Q: What does WC give for orthorhombic Ba2S3 in Cmc21?
A: The cell volume V is 570.5 Å³, the number of formula units Z is 4 and the volume per atom is 28.52 Å³.

Task: estimate the r²SCAN+rVV10 result for rhombohedral Cs4La3ErS8 in R-3m.
Answer: unit cell volume (hexagonal axes) 1498 Å³, number of formula units Z 3 and volume per atom 31.20 Å³